Formula	Space group	Case	Theory	Remark	Result
SrAlNbO<sub>5</sub>	C2/c	Ta<sub>Nb</sub> center, 1 out of 4	PBEsol+U	-	theoretical widest gap near the Fermi level 3.266 eV; theoretical gap between filled and empty levels 3.266 eV
BaAg<sub>2</sub>Au<sub>4</sub>	I4/mmm	-	r²SCAN	-	colour CIELAB (L*) 82; colour CIELAB (a*) -4; colour CIELAB (b*) 8; colour CIELAB (C*) 9
orthorhombic Ag2HgSnTe4	#42	-	HSE	-	theoretical band gap 0.3 eV
Ba<sub>4</sub>Zn<sub>2</sub>PNAs<sub>2</sub>	Pm	under biaxial strain of -1.5% in the (001) plane, other dimensions fixed	HSE	-	theoretical smallest direct gap 1.110 eV
Ga2IrO6	P21212	(110) surface	r²SCAN	may be polar	surface energy 1.1 J/m²
Hf2Ni7	C2/m	-	r²SCAN	-	interband ε2 (0.5 eV) 92; interband ε2 (0.75 eV) 60; interband ε2 (1 eV) 47; interband ε2 (1.25 eV) 40; interband ε2 (1.5 eV) 33; interband ε2 (2 eV) 24
BaMg<sub>3</sub>Rh<sub>2</sub>	Cmcm	-	r²SCAN	-	colour CIELAB (L*) 82; colour CIELAB (a*) -1; colour CIELAB (b*) 7; colour CIELAB (C*) 7
TlCl<sub>2</sub>	I4<sub>1</sub>/a	holes	HSE06 + SOC	The holes are so heavy that they may hop rather than move in bands, which the calculation assumes	Seebeck coefficient at 600 K (doping 1e+18 per cm³) 788 μV/K; Seebeck coefficient at 600 K (doping 1e+19 per cm³) 590 μV/K; Seebeck coefficient at 600 K (doping 1e+20 per cm³) 391 μV/K; Seebeck coefficient at 600 K (doping 1e+21 per cm³) 193 μV/K